| compound | space group | functional | ΔH_f [eV per atom] |
|---|---|---|---|
| cubic MgLuScIn | F-43m | SG4 | -0.30 |